Simulation summary

Hf2O in Pnnm, (010) surface, 8.5 Å film by DFT-HSE06 (remark: doubtful: it includes the strain energy of another functional's geometry) → surface energy 2.82 J m-2